First-principles data

orthorhombic Li3Cd2Cl7 [Cmc21, orthorhombic] / r2SCAN / hull distance: 39 meV atom⁻¹ / cohesive energy per atom: 3.02 eV/atom / volumetric mass density: 3.16 g/cm3
trigonal Li2HfBr6 [P-31c, trigonal] / r2SCAN+rVV10 / hull distance: 0.0 meV atom⁻¹ / cohesive energy per atom: 3.77 eV/atom / volumetric mass density: 4.70 g/cm3 / formation energy per atom including spin-orbit coupling: -1.671 eV/atom
tetragonal Ga2SiS [I-42d, tetragonal] / r2SCAN / hull distance: 51 meV atom⁻¹ / cohesive energy per atom: 3.66 eV/atom / volumetric mass density: 3.85 g/cm3
Na2CeBiS4 [P2/m] / r2SCAN / hull distance: 0.0 meV atom⁻¹ / cohesive energy per atom: 4.02 eV/atom / volumetric mass density: 4.45 g/cm3 / formation energy per atom including spin-orbit coupling: -1.441 eV/atom
monoclinic K2AmCl8 [C2/m, monoclinic] / r2SCAN+rVV10 / hull distance: 72 meV atom⁻¹ / cohesive energy per atom: 3.10 eV/atom / volumetric mass density: 2.90 g/cm3 / formation energy per atom including spin-orbit coupling: -1.767 eV/atom
monoclinic FrGdMo2O8 [P2/c, monoclinic] / r2SCAN+U / hull distance: 0.0 meV atom⁻¹ / volumetric mass density: 5.75 g/cm3 / formation energy per atom including spin-orbit coupling: -2.517 eV/atom
monoclinic CuC4N2H4Cl2 [C2/m, monoclinic] / r2SCAN+rVV10 / hull distance: 218 meV atom⁻¹ / cohesive energy per atom: 4.56 eV/atom / volumetric mass density: 2.44 g/cm3
triclinic C13H9N3O4Se [P-1, triclinic] / r2SCAN+rVV10 / hull distance: 359 meV atom⁻¹ / cohesive energy per atom: 5.11 eV/atom / volumetric mass density: 1.91 g/cm3